Simulation summary

GGA-PBEsol run on LiAgP₂ (No. 9) finished: mean distance from Ag to its 2 nearest neighbours = 2.428 Å